First-principles data

[LDA] K4ZnAsP (space group R3m): unit-cell volume (hexagonal axes) = 684.4 Å³, number of atoms in the cell = 21
[r²SCAN] YZrSb (space group P4/nmm): unit cell volume (6 atoms) = 153.1 Å³, volume per atom = 25.52 Å³